Simulation summary

[r²SCAN] NbInF6 (space group No. 148): frequency ω of the strongest infrared-active mode = 558 1/cm, intensity of the strongest IR band = 1650 km/mol, total infrared intensity = 3291 km/mol, maximum polar-mode LO frequency ω_LO = 694 1/cm
[r2SCAN+U and HSE06] groatite (NaCaMn2H2P3O12): frequency ω of the strongest infrared-active mode = 2597 1/cm, intensity of the strongest IR band = 7399 km/mol, total infrared intensity = 21543 km/mol, maximum polar-mode LO frequency ω_LO = 2711 1/cm
[r²SCAN] SnK2O3 (space group No. 62): frequency ω of the strongest infrared-active mode = 454 1/cm, intensity of the strongest IR band = 695 km/mol, total infrared intensity = 2392 km/mol, maximum polar-mode LO frequency ω_LO = 713 1/cm
[r2SCAN+rVV10 and r2SCAN] BiSbTe3 (space group No. 10): frequency ω of the strongest infrared-active mode = 63 1/cm, intensity of the strongest IR band = 1432 km/mol, total infrared intensity = 3323 km/mol, maximum polar-mode LO frequency ω_LO = 155 1/cm
[r2SCAN+rVV10 and HSE06] C12H16F6N2O4V2 (space group No. 2): frequency ω of the strongest infrared-active mode = 2975 1/cm, intensity of the strongest IR band = 8854 km/mol, total infrared intensity = 23024 km/mol, maximum polar-mode LO frequency ω_LO = 3505 1/cm
[r2SCAN+rVV10 and r2SCAN] AgIn3Se5 (space group P1): frequency ω of the strongest infrared-active mode = 184 1/cm, intensity of the strongest IR band = 224 km/mol, total infrared intensity = 1421 km/mol, maximum polar-mode LO frequency ω_LO = 243 1/cm
[r2SCAN+rVV10 and r2SCAN] WS2 (space group No. 187): frequency ω of the strongest infrared-active mode = 356 1/cm, intensity of the strongest IR band = 5.49 km/mol, total infrared intensity = 8.13 km/mol, maximum polar-mode LO frequency ω_LO = 442 1/cm
[r2SCAN+rVV10 and r2SCAN] GaBaSbS4 (space group No. 11): frequency ω of the strongest infrared-active mode = 273 1/cm, intensity of the strongest IR band = 431 km/mol, total infrared intensity = 2490 km/mol, maximum polar-mode LO frequency ω_LO = 419 1/cm
[r2SCAN+U and HSE06] MoLa3O7 (space group No. 19): frequency ω of the strongest infrared-active mode = 222 1/cm, intensity of the strongest IR band = 1182 km/mol, total infrared intensity = 13298 km/mol, maximum polar-mode LO frequency ω_LO = 783 1/cm
[r2SCAN+U+rVV10 and HSE06] Tl2Mn(SO4)2·6H2O (space group P21/c): frequency ω of the strongest infrared-active mode = 3250 1/cm, intensity of the strongest IR band = 3932 km/mol, total infrared intensity = 30841 km/mol, maximum polar-mode LO frequency ω_LO = 3508 1/cm
[r²SCAN] ilmenite-type ZnSiO3 (space group R-3): frequency ω of the strongest infrared-active mode = 578 1/cm, intensity of the strongest IR band = 2370 km/mol, total infrared intensity = 4103 km/mol, maximum polar-mode LO frequency ω_LO = 918 1/cm
[r²SCAN] WSc2O6 (space group No. 136): frequency ω of the strongest infrared-active mode = 283 1/cm, intensity of the strongest IR band = 4642 km/mol, total infrared intensity = 14781 km/mol, maximum polar-mode LO frequency ω_LO = 798 1/cm
[r²SCAN] W2ScCuO8 (space group No. 2): frequency ω of the strongest infrared-active mode = 779 1/cm, intensity of the strongest IR band = 2362 km/mol, total infrared intensity = 13452 km/mol, maximum polar-mode LO frequency ω_LO = 911 1/cm
[r²SCAN] sulvanite-type TaCu3S4: frequency ω of the strongest infrared-active mode = 413 1/cm, intensity of the strongest IR band = 409 km/mol, total infrared intensity = 436 km/mol, maximum polar-mode LO frequency ω_LO = 422 1/cm
[r2SCAN+U and HSE06] NiAg2SrF6 (space group No. 14): frequency ω of the strongest infrared-active mode = 382 1/cm, intensity of the strongest IR band = 262 km/mol, total infrared intensity = 1970 km/mol, maximum polar-mode LO frequency ω_LO = 467 1/cm
[r2SCAN+U and HSE06] CoP2O6 (space group No. 15): frequency ω of the strongest infrared-active mode = 996 1/cm, intensity of the strongest IR band = 1339 km/mol, total infrared intensity = 6555 km/mol, maximum polar-mode LO frequency ω_LO = 1369 1/cm
[r²SCAN] Ba2PtZrO6 (space group Fm-3m): frequency ω of the strongest infrared-active mode = 546 1/cm, intensity of the strongest IR band = 7484 km/mol, total infrared intensity = 12355 km/mol, maximum polar-mode LO frequency ω_LO = 719 1/cm
[r2SCAN+rVV10 and r2SCAN] MgGeO3 (space group P21/m): frequency ω of the strongest infrared-active mode = 501 1/cm, intensity of the strongest IR band = 536 km/mol, total infrared intensity = 2754 km/mol, maximum polar-mode LO frequency ω_LO = 931 1/cm
[r²SCAN] TaBaF7 (space group No. 205): frequency ω of the strongest infrared-active mode = 541 1/cm, intensity of the strongest IR band = 525 km/mol, total infrared intensity = 2444 km/mol, maximum polar-mode LO frequency ω_LO = 651 1/cm
[r²SCAN] AuSiP (space group No. 160): frequency ω of the strongest infrared-active mode = 477 1/cm, intensity of the strongest IR band = 260 km/mol, total infrared intensity = 363 km/mol, maximum polar-mode LO frequency ω_LO = 564 1/cm
[r2SCAN and HSE06] Mn2Ca11N10 (space group No. 8): frequency ω of the strongest infrared-active mode = 591 1/cm, intensity of the strongest IR band = 3230 km/mol, total infrared intensity = 25161 km/mol, maximum polar-mode LO frequency ω_LO = 886 1/cm
[r²SCAN] PdMgO3 (space group No. 161): frequency ω of the strongest infrared-active mode = 599 1/cm, intensity of the strongest IR band = 1024 km/mol, total infrared intensity = 3148 km/mol, maximum polar-mode LO frequency ω_LO = 654 1/cm
[r²SCAN] ZnSO4 (space group No. 63): frequency ω of the strongest infrared-active mode = 1003 1/cm, intensity of the strongest IR band = 1231 km/mol, total infrared intensity = 3994 km/mol, maximum polar-mode LO frequency ω_LO = 1262 1/cm
[r2SCAN+U+rVV10 and HSE06] C2H14Mn2N2O10P2 (space group P1): frequency ω of the strongest infrared-active mode = 2834 1/cm, intensity of the strongest IR band = 4036 km/mol, total infrared intensity = 26874 km/mol, maximum polar-mode LO frequency ω_LO = 3554 1/cm
[r2SCAN+rVV10 and r2SCAN] Ba4SbAsO (space group Cmcm): frequency ω of the strongest infrared-active mode = 234 1/cm, intensity of the strongest IR band = 701 km/mol, total infrared intensity = 3287 km/mol, maximum polar-mode LO frequency ω_LO = 278 1/cm
[r2SCAN+rVV10 and r2SCAN] TaAu3Te4 (space group No. 215): frequency ω of the strongest infrared-active mode = 190 1/cm, intensity of the strongest IR band = 76.8 km/mol, total infrared intensity = 122 km/mol, maximum polar-mode LO frequency ω_LO = 191 1/cm
[r²SCAN] ZnNa6S4 (space group No. 186): frequency ω of the strongest infrared-active mode = 206 1/cm, intensity of the strongest IR band = 616 km/mol, total infrared intensity = 2399 km/mol, maximum polar-mode LO frequency ω_LO = 327 1/cm
[r2SCAN and HSE06] Sr2CuO6H6 (space group No. 14): frequency ω of the strongest infrared-active mode = 3478 1/cm, intensity of the strongest IR band = 2105 km/mol, total infrared intensity = 9524 km/mol, maximum polar-mode LO frequency ω_LO = 3697 1/cm
[r²SCAN] HfSr2O4 (space group No. 138): frequency ω of the strongest infrared-active mode = 206 1/cm, intensity of the strongest IR band = 1803 km/mol, total infrared intensity = 6366 km/mol, maximum polar-mode LO frequency ω_LO = 694 1/cm
[r²SCAN] Sr3BO3P (space group No. 194): frequency ω of the strongest infrared-active mode = 1254 1/cm, intensity of the strongest IR band = 3083 km/mol, total infrared intensity = 5746 km/mol, maximum polar-mode LO frequency ω_LO = 1300 1/cm
[r²SCAN] CuCdVO4 (space group Cmcm): frequency ω of the strongest infrared-active mode = 707 1/cm, intensity of the strongest IR band = 1527 km/mol, total infrared intensity = 4766 km/mol, maximum polar-mode LO frequency ω_LO = 870 1/cm
[r²SCAN] ScKS2 (space group No. 166): frequency ω of the strongest infrared-active mode = 216 1/cm, intensity of the strongest IR band = 1743 km/mol, total infrared intensity = 2054 km/mol, maximum polar-mode LO frequency ω_LO = 375 1/cm